DFT-r2SCAN run on orthorhombic Ca₄Al₃Si (Pmm2, no. 25) finished: energy above the convex hull = 65 meV per atom, cohesive energy (E_coh) = 3.32 eV/atom, DOS at the Fermi level = 0.64 per eV per atom, unenhanced Sommerfeld coefficient γ = 12.08 mJ/(mol K²), calculated density = 2.05 g cm⁻³
DFT-r2SCAN run on Ti6Si2B (P-62m) finished: energy above the convex hull = 0.0 meV per atom, cohesive energy (E_coh) = 5.54 eV/atom, DOS at the Fermi level = 0.52 per eV per atom, unenhanced Sommerfeld coefficient γ = 10.89 mJ/(mol K²), calculated density = 4.48 g cm⁻³
DFT-r2SCAN run on orthorhombic Cu₃VTe₂Se₂ (Cmm2, no. 35) finished: heat capacity at constant volume (50 K) = 66.4 J/(mol K), heat capacity at constant volume (100 K) = 131.2 J/(mol K), heat capacity at constant volume (200 K) = 176.0 J/(mol K), heat capacity at constant volume (298 K) = 188.0 J/(mol K), heat capacity at constant volume (600 K) = 196.8 J/(mol K), heat capacity at constant volume (1000 K) = 198.4 J/(mol K)
DFT-r2SCAN run on Zr4GaC2Bi (P-6m2) finished: energy above the convex hull = 38 meV per atom, cohesive energy (E_coh) = 6.17 eV/atom, DOS at the Fermi level = 0.29 per eV per atom, unenhanced Sommerfeld coefficient γ = 5.44 mJ/(mol K²), calculated density = 7.75 g cm⁻³, SOC-corrected formation energy = -0.777 eV/atom
r2SCAN+U run on cubic EuAmZrTiO₆ (F4̄3m, no. 216) finished: energy above the convex hull = 62 meV per atom, DOS at the Fermi level = 0.12 per eV per atom, unenhanced Sommerfeld coefficient γ = 2.7 mJ/(mol K²), calculated density = 8.03 g cm⁻³, SOC-corrected formation energy = -3.425 eV/atom
PBEsol+DMFT run on cubic Nb (Fd3̄m, no. 227) finished: γ = 2.411 mJ/(mol K²); vs expt.: Nb (bcc, Im-3m): Sommerfeld coefficient 7.8 mJ/(mol K²)
DFT-r2SCAN run on Ca3Zn3Al8 (Immm) finished: energy above the convex hull = 86 meV per atom, cohesive energy (E_coh) = 3.05 eV/atom, DOS at the Fermi level = 0.33 per eV per atom, unenhanced Sommerfeld coefficient γ = 10.9 mJ/(mol K²), calculated density = 3.23 g cm⁻³
PBEsol+DMFT run on rhombohedral MgTi₃Co₄ (R3̄m, no. 166) finished: γ = 34.872 mJ/(mol K²)
PBEsol+DMFT run on WMoSiGe3 (Amm2) finished: γ = 1.788 mJ/(mol K²)
r2SCAN, harmonic run on hexagonal Hf₂SiC (P6₃/mmc, no. 194) finished: edge wavenumber ratio ν_high/ν_low for the first gap in the r2SCAN lattice vibration spectrum (1 in the absence of a gap) = 1.56, r2SCAN-calculated energy of zero-point motion = 51.7 meV per atom, r2SCAN vibrational entropy at 298 K = 102.4 J/(mol K)
DFT-r2SCAN run on Mg5Zn3 (I4/mmm) finished: energy above the convex hull = 58 meV per atom, cohesive energy (E_coh) = 1.66 eV/atom, DOS at the Fermi level = 0.31 per eV per atom, unenhanced Sommerfeld coefficient γ = 5.84 mJ/(mol K²), calculated density = 3.54 g cm⁻³
DFT-PBEsol run on hexagonal SrAl₂P₂ (P6₃/mmc, no. 194) finished: 298.15 K entropy = 132.20 J/(mol K)
DFT-r2SCAN run on amorphous Zr₀.₇₃Si₀.₂₇ (remark: a learned potential made the glass) finished: vibrational entropy at 300 K = 3.92 k_B per atom, zero point energy EZP = 33.7 meV per atom
PBEsol+DMFT run on C11b Ti₂Pd finished: γ = 5.121 mJ/(mol K²)
PET-MAD, harmonic, at constant volume, on a structure that the potential relaxed and DFT didn't run on BiAl3Te6 (P-31c) finished: harmonic phonon heat capacity at 298 K calculated with a machine-learned potential = 235 J/(mol K)
r2SCAN, harmonic run on tetragonal MnGa₂ (P4/mmm, no. 123) finished: r2SCAN vibrational entropy at 298 K = 97.5 J/(mol K), ω_max(Γ) (r2SCAN, no LO-TO splitting) = 296 1/cm, frequency of the most unstable phonon mode from r2SCAN (negative, or 0 if all modes are stable) = 0 1/cm, min. optical phonon freq. at Γ (DFT-r2SCAN, neg. if imag.) = 122 1/cm, r²SCAN mean phonon frequency = 176 1/cm, r2SCAN-calculated energy of zero-point motion = 32.8 meV per atom